{"compound": "Ba2TeSe2", "space_group": "I4/mmm", "system": "Te vacancy", "method": "HSE06", "charge-state transition level (2+/0) referenced to the VBM [eV]": 0.06, "charge-state transition level (2+/0) under the CBM [eV]": 1.91}
{"compound": "Ba2Au4Zn3Al", "space_group": "#115", "method": "r2SCAN", "average atomic basin volume of barium from Bader analysis [Å³]": 25.6, "average atomic basin volume of gold from Bader analysis [Å³]": 28.9, "average atomic basin volume of zinc from Bader analysis [Å³]": 16.0, "average atomic basin volume of aluminum from Bader analysis [Å³]": 11.9}
{"compound": "Pt6Ga8Al", "space_group": "#148", "method": "r2SCAN", "remark": "metallic, and in good metals electrons carry most of the heat", "Pugh's ratio B/G": 2.93, "longitudinal speed of sound [km/s]": 4.33, "transverse acoustic velocity [km/s]": 2.10, "average speed of sound [km/s]": 2.36, "Debye temperature (ΘD) [K]": 277, "minimum lattice thermal conductivity [W/(m·K)]": 0.74}
{"compound": "Ni3Pt4Zn2", "space_group": "#12", "method": "r2SCAN", "worst-axis resistivity scaling figure of merit ρ0 × λ [×10⁻¹⁶ Ω m²]": 15.5, "charge-current spin polarization Pj [%]": 64}
{"compound": "ZrOS(110) (P213) grown on LaInO3(001) (Pnma), lattice match 2", "method": "r²SCAN+rVV10", "W_sep [J m-2]": 2.02, "minimum distance across the interface d_min [Å]": 2.01, "interfacial dipole [eV]": 1.27}
{"compound": "La4N2S3", "space_group": "C2/m", "system": "holes", "method": "r²SCAN + SOC", "thermoelectric power (TEP) at 900 K with doping of 1e+18 per cubic centimetre [μV/K]": 769, "thermoelectric power (TEP) at 900 K with doping of 1e+19 per cubic centimetre [μV/K]": 571, "thermoelectric power (TEP) at 900 K with doping of 1e+20 per cubic centimetre [μV/K]": 374, "thermoelectric power (TEP) at 900 K with doping of 1e+21 per cubic centimetre [μV/K]": 186}
{"compound": "Nb4AlC3 MAX phase", "system": "Co in dilute solid solution", "method": "r2SCAN", "remark": "it replaces Al", "ΔH_sol at saturation [eV]": 1.45, "solute misfit volume [Å³ per solute atom]": -1.7, "magnetic moment of the solute atom [Bohr magnetons]": 1.9}
{"compound": "Ta2C(0001) (P-3m1) grown on CoGe2(201) (Cmce)", "method": "r²SCAN+rVV10", "W_sep [J m-2]": 4.52, "minimum distance across the interface d_min [Å]": 2.50, "contact potential difference Φ(Ta2C) − Φ(CoGe2) [eV]": 0.216}
{"compound": "LiTaIrAl", "space_group": "#216", "method": "LDA", "remark": "doubtful", "εs": 33.7}
{"compound": "Ti4MoIn3", "space_group": "P4/mmm", "method": "r2SCAN", "worst-axis resistivity scaling figure of merit ρ0 × λ [×10⁻¹⁶ Ω m²]": 90.6}
{"compound": "RbAc2AlS5", "space_group": "I4/mcm", "method": "r²SCAN+rVV10", "E_form [eV/atom]": -2.10}
{"compound": "Y2PdIn3", "space_group": "#25", "method": "r2SCAN", "mean net atomic charge of Y from Bader analysis [e]": 1.61, "mean net atomic charge of Pd from Bader analysis [e]": -1.21, "mean net atomic charge of In from Bader analysis [e]": -0.67}
{"compound": "AgCd2AlO4", "space_group": "#121", "method": "r2SCAN", "mean net atomic charge of Ag from Bader analysis [e]": 0.59, "mean net atomic charge of Cd from Bader analysis [e]": 1.24, "mean net atomic charge of Al from Bader analysis [e]": 2.55, "mean net atomic charge of O from Bader analysis [e]": -1.41}
{"compound": "EuV2O2F8", "space_group": "#2", "method": "r²SCAN+rVV10", "absolute value of eQV_zz/h at the oxygen nucleus [MHz]": 0.908, "highest NQR transition frequency for O [MHz]": 0.270}
{"compound": "Sc6NiTe2", "space_group": "#189", "method": "r2SCAN", "volume per atom [A^3/atom]": 21.7}
{"compound": "Ga2AsP(100) (P-4m2) [zincblende (110)]/In6S7(100) (P21/m) interface", "method": "r²SCAN+rVV10 with HSE06 band edges", "barrier height for holes going from Ga2AsP to In6S7 [eV]": -0.48, "barrier height for electrons going from In6S7 to Ga2AsP [eV]": 0.57}